DFT results

Task: estimate the r²SCAN+rVV10 result for HoHBr2 (P63/mmc).
Answer: κ_ph,a (300 K, r2SCAN BTE) 14.03 W/m·K, lattice thermal conductivity along the b axis at 300 K (BTE, r2SCAN) 14.03 W/m·K, lattice contribution to the c-axis thermal conductivity at 300 K from Boltzmann transport theory at the r2SCAN level 1.04 W/m·K, r2SCAN BTE mean free path Λ_50 at 50% thermal conductivity accumulation at 300 K 43.0 nm, direction-averaged phonon thermal conductivity of the isotopically pure crystal at 300 K from the Boltzmann transport equation with r2SCAN 9.85 W/m·K and Γ_4ph/Γ_total of heat-carrying phonons at 300 K (r2SCAN, BTE) 7.0 %